tetragonal Ca₂Au₅Si (I4mm, No. 107) by DFT-r2SCAN -> ⟨q_Bader⟩(Ca) 1.50 e, ⟨q_Bader⟩(Au) -0.87 e, ⟨q_Bader⟩(Si) 1.37 e
TlCuTeSe3 (Cmcm) by r2SCAN+rVV10 -> ⟨q_Bader⟩(Tl) 0.55 e, ⟨q_Bader⟩(Cu) 0.40 e, ⟨q_Bader⟩(Te) 0.77 e, ⟨q_Bader⟩(Se) -0.57 e
cubic CoIrP (F4̄3m, No. 216) by DFT-r2SCAN -> ⟨q_Bader⟩(Co) 0.33 e, ⟨q_Bader⟩(Ir) -0.39 e, ⟨q_Bader⟩(P) 0.06 e
LaNi2Ga2 (P4/nmm) by DFT-r2SCAN -> ⟨q_Bader⟩(La) 1.52 e, ⟨q_Bader⟩(Ni) -0.62 e, ⟨q_Bader⟩(Ga) -0.14 e
orthorhombic Mg₆SnBi₂ (Immm, No. 71) by r2SCAN+rVV10 -> ⟨q_Bader⟩(Mg) 1.38 e, ⟨q_Bader⟩(Sn) -3.09 e, ⟨q_Bader⟩(Bi) -2.61 e
monoclinic BaAlB₄O₈(OH)·H₂O (C2/c, No. 15) by DFT-r2SCAN -> ⟨q_Bader⟩(Ba) 1.70 e, ⟨q_Bader⟩(Al) 2.59 e, ⟨q_Bader⟩(H) 0.63 e, ⟨q_Bader⟩(B) 2.42 e, ⟨q_Bader⟩(O) -1.59 e
tetragonal Ca₂Pt₄AgGa₃ (P4̄m2, No. 115) by DFT-r2SCAN -> ⟨q_Bader⟩(Ca) 1.46 e, ⟨q_Bader⟩(Pt) -1.08 e, ⟨q_Bader⟩(Ag) -0.08 e, ⟨q_Bader⟩(Ga) 0.50 e
tetragonal ZrIn (I4₁/amd, No. 141) by DFT-r2SCAN -> ⟨q_Bader⟩(Zr) 0.98 e, ⟨q_Bader⟩(In) -0.98 e
Sr2LaPtO6 (P21/c) by DFT-r2SCAN -> ⟨q_Bader⟩(Sr) 1.62 e, ⟨q_Bader⟩(La) 2.07 e, ⟨q_Bader⟩(Pt) 1.82 e, ⟨q_Bader⟩(O) -1.19 e
orthorhombic Rb₂AuCl (Cmcm, No. 63) by r2SCAN+rVV10 -> ⟨q_Bader⟩(Rb) 0.81 e, ⟨q_Bader⟩(Au) -0.76 e, ⟨q_Bader⟩(Cl) -0.86 e
vacancy-ordered double perovskite K₂SnBr₆ (Fm3̄m, No. 225) by r2SCAN+rVV10 -> ⟨q_Bader⟩(K) 0.89 e, ⟨q_Bader⟩(Sn) 1.80 e, ⟨q_Bader⟩(Br) -0.60 e
paraelectric Sn₂P₂S₆ by DFT-r2SCAN -> ⟨q_Bader⟩(Sn) 1.15 e, ⟨q_Bader⟩(P) 1.32 e, ⟨q_Bader⟩(S) -0.82 e
Sr2Ir3InSn4 (P-4m2) by DFT-r2SCAN -> ⟨q_Bader⟩(Sr) 1.42 e, ⟨q_Bader⟩(Ir) -1.39 e, ⟨q_Bader⟩(In) 0.20 e, ⟨q_Bader⟩(Sn) 0.28 e
orthorhombic La₂RhIrSn₄ (Amm2, No. 38) by DFT-r2SCAN -> ⟨q_Bader⟩(La) 1.56 e, ⟨q_Bader⟩(Rh) -1.17 e, ⟨q_Bader⟩(Ir) -1.53 e, ⟨q_Bader⟩(Sn) -0.10 e
Cd2Ta2O7 (Fd-3m) by DFT-r2SCAN -> ⟨q_Bader⟩(Cd) 1.36 e, ⟨q_Bader⟩(Ta) 3.08 e, ⟨q_Bader⟩(O) -1.27 e
monoclinic Rb(NH₃)₂Br (C2/c, No. 15) by r2SCAN+rVV10 -> ⟨q_Bader⟩(Rb) 0.86 e, ⟨q_Bader⟩(N) -1.18 e, ⟨q_Bader⟩(H) 0.38 e, ⟨q_Bader⟩(Br) -0.78 e
Na2BiAtO6 (P21/c) by DFT-r2SCAN -> ⟨q_Bader⟩(Na) 0.88 e, ⟨q_Bader⟩(Bi) 2.60 e, ⟨q_Bader⟩(At) 2.85 e, ⟨q_Bader⟩(O) -1.20 e
tetragonal Ca₂AgIn₈ (P4/mmm, No. 123) by DFT-r2SCAN -> ⟨q_Bader⟩(Ca) 1.30 e, ⟨q_Bader⟩(Ag) -0.56 e, ⟨q_Bader⟩(In) -0.25 e
V2Pd9Sn (P4/mmm) by DFT-r2SCAN -> ⟨q_Bader⟩(V) 1.28 e, ⟨q_Bader⟩(Pd) -0.38 e, ⟨q_Bader⟩(Sn) 0.86 e
Y7Ge3N2 (Cmmm) by DFT-r2SCAN -> ⟨q_Bader⟩(Y) 1.52 e, ⟨q_Bader⟩(Ge) -2.17 e, ⟨q_Bader⟩(N) -2.06 e
orthorhombic Ca₃Au₄Sn₄ (Immm, No. 71) by DFT-r2SCAN -> ⟨q_Bader⟩(Ca) 1.43 e, ⟨q_Bader⟩(Au) -1.26 e, ⟨q_Bader⟩(Sn) 0.18 e
monoclinic Rb₂Pu₃VO₁₂ (C2/m, No. 12) by r2SCAN+U -> ⟨q_Bader⟩(Rb) 0.92 e, ⟨q_Bader⟩(Pu) 2.68 e, ⟨q_Bader⟩(V) 2.39 e, ⟨q_Bader⟩(O) -1.02 e
monoclinic CaRuBO₅ (C2/c, No. 15) by DFT-r2SCAN -> ⟨q_Bader⟩(Ca) 1.62 e, ⟨q_Bader⟩(Ru) 2.15 e, ⟨q_Bader⟩(B) 2.42 e, ⟨q_Bader⟩(O) -1.24 e
orthorhombic NH₄CdCl₃ (Pnma, No. 62) by r2SCAN+rVV10 -> ⟨q_Bader⟩(N) -1.15 e, ⟨q_Bader⟩(H) 0.49 e, ⟨q_Bader⟩(Cd) 1.22 e, ⟨q_Bader⟩(Cl) -0.68 e